Computed values

* KZnAs (space group P4/nmm, no. 129): PET-MAD-S 1.6 (machine-learned potential) ΔH_f -0.58 eV atom⁻¹
* Ca5PaN5 (space group C2/m, no. 12): r2SCAN ΔH_f -1.31 eV atom⁻¹
* CaPtCd (space group Pnma, no. 62): r2SCAN ΔH_f -0.79 eV atom⁻¹
* La4Pd5Pt2 (space group P2/m, no. 10): r2SCAN ΔH_f -0.97 eV atom⁻¹
* C15 ZrZn2 (space group Fd-3m): optB88-vdW ΔH_f -0.29 eV atom⁻¹; vs experiment: formation enthalpy -148 kJ/mol (298 K)
* La2IrGa10 (space group I4/mmm, no. 139): r2SCAN ΔH_f -0.60 eV atom⁻¹
* Ni3AuN (space group Pmmm, no. 47): r2SCAN ΔH_f 0.05 eV atom⁻¹
* Mg2HgO3 (space group P42/mmc, no. 131): r2SCAN ΔH_f -1.86 eV atom⁻¹
* LiNO2 (space group Imm2, no. 44): RPA@r2SCAN ΔH_f -0.92 eV atom⁻¹; vs experiment: LiNO2 (phase not stated): formation enthalpy -372.4 kJ/mol, or -0.9649 eV/atom (298 K)
* Na4Be4AsP3 (space group Imm2, no. 44): HSE06 ΔH_f -0.53 eV atom⁻¹
* Pt2AgGa (space group P4/mmm): PBEsol ΔH_f -0.40 eV atom⁻¹
* Sc5Ru4In (space group P4/mmm): HSE06 (remark: doubtful: it includes the strain energy of another functional's geometry) ΔH_f -0.74 eV atom⁻¹
* MgAg2SiS4 (space group I-42m, no. 121): SevenNet-l3i5 (machine-learned potential) ΔH_f -0.64 eV atom⁻¹
* MgHf4N5 (space group I4/m, no. 87): MACE-MPA-0 (machine-learned potential) ΔH_f -1.71 eV atom⁻¹
* Hf2PtSe4Te2 (space group Cm, no. 8): LDA (remark: doubtful: it includes the strain energy of another functional's geometry) ΔH_f -0.81 eV atom⁻¹
* Mn4Si7 (space group P-4c2, no. 116): r2SCAN ΔH_f -0.24 eV atom⁻¹; vs experiment: formation enthalpy -308.5 kJ/mol (298 K)